DFT results

1. I4Po (#15): rVV10 calculated widest band gap in the vicinity of the Fermi level 1.221 eV, calculated occupied-unoccupied gap 1.221 eV